Simulation summary

We ran r²SCAN on the platinum zinc boride Pt<sub>6</sub>Zn<sub>2</sub>B [Fm-3m] and found that its N(E<sub>F</sub>) including spin-orbit coupling is 0.44 per eV per atom and its cohesive energy E<sub>c</sub> including the spin-orbit interaction is 4.82 eV/atom.

When Cu<sub>2</sub>IBr [I-42d] is calculated with r²SCAN, the E<sub>g</sub> (r2SCAN, no SOC) is 1.35 eV.